DFT results

PET-OMAD-S (machine-learned potential) run on SrF₂ (strontium fluoride) in P4/nmm finished: unit cell volume = 88.92 Å³, number of atoms in the cell = 6
GGA-PBEsol run on Co₆TiZr₂P₆ in Fmmm (remark: doubtful: it relaxed to a cell whose proportions differ from the given one's by over 8%) finished: volume of the unit cell = 733.0 Å³, number of formula units Z = 4
HSE run on BeCu2GeTe4 in I-42m finished: unit cell volume = 412.0 Å³, number of atoms in the cell = 16
GGA-PBEsol run on hexagonal hafnium diboride finished: volume of the conventional unit cell = 29.19 Å³, number of atoms in the cell = 3, volume per atom = 9.731 Å³
SCAN+rVV10 run on Pb₃Sn₃Se₅Te in P3m1 finished: volume of the unit cell (12 atoms) = 348.6 Å³, volume per atom = 29.05 Å³
GGA-PBEsol run on IrScMgSi in F4̄3m finished: unit-cell volume (16 atoms) = 242.6 Å³
optB88-vdW+U run on Zn₂Pb₂SeSTe₂ in P3m1 finished: unit cell volume = 265.3 Å³, number of formula units Z = 1
GGA-PBEsol run on AlZr₃P in Cmcm finished: unit cell volume = 400.0 Å³, number of formula units Z = 4, volume per atom = 20.00 Å³
r2SCAN+rVV10 run on Bi₈Ni₈Cs in P422 finished: unit cell volume = 405.3 Å³, number of atoms in the cell = 17, volume per atom = 23.84 Å³
r²SCAN run on Sr14Al8Ge3 in R-3 finished: volume of the unit cell (hexagonal axes) = 4977 Å³, number of atoms in the cell = 150
mBEEF run on Sc2ZrN2 in Immm finished: unit cell volume (Z = 2) = 142.2 Å³, volume per atom = 14.22 Å³
r2SCAN+D3(BJ) run on SbSCl (antimony sulfochloride) in Pnma finished: unit cell volume = 301.9 Å³, number of atoms in the cell = 12